First-principles data

ErFe2Si2 [I4/mmm], under biaxial strain of +2% in the (001) plane by rev-vdW-DF2+U (remark: doubtful) → density of electronic states g(E) within roughly 0.2 eV on either side of the Fermi level 1.542 states/eV per atom
Al$_2$In$_2$La [#139] by PBEsol → density of electronic states g(E) within roughly 0.2 eV on either side of the Fermi level 0.517 states/eV per atom, isotropically averaged Drude plasma energy 4.907 eV, ab-plane unscreened plasma frequency 4.706 eV, unscreened plasma frequency along c 5.285 eV, mean ρ$_0$ × λ over crystal directions 14.05 10⁻¹⁶ Ω m², in-plane ρλ product 15.57 10⁻¹⁶ Ω m²